Calculated properties

Crystal; Space group; Method; Screening wave vector [Å⁻¹]
Ca₂Al₂O₅ (dicalcium aluminate); Ima2, no. 46; a fit to the RPA's screening (on r2SCAN's bands); 1.44